When Au4BiPb (F-43m) is calculated with SevenNet-0 (machine-learned potential), the maximum zone-centre phonon frequency ω_max of the modelled cell is 159.0 cm⁻¹ and the enthalpy of mixing ΔH_mix from the Fd-3m end members Au2Pb and Au2Bi is -0.015 meV atom⁻¹.
We ran GGA-PBEsol on B8PN7 (P3m1) and found that its maximum zone-centre phonon frequency ω_max of the modelled cell is 1164 cm⁻¹ and its enthalpy of mixing ΔH_mix from the P63mc end members BN and BP is 288.9 meV atom⁻¹.
We ran GGA-PBEsol on AlBP2 (P-4m2) and found that its maximum zone-centre phonon frequency ω_max of the modelled cell is 665.8 cm⁻¹.
When Ge3SnSi2N8 (R-3m) is calculated with r²SCAN, the maximum zone-centre phonon frequency ω_max of the modelled cell is 864.0 cm⁻¹ and the enthalpy of mixing ΔH_mix from the R-3m end members Ge3Si3N8 and Ge3Sn3N8 is 81.70 meV atom⁻¹.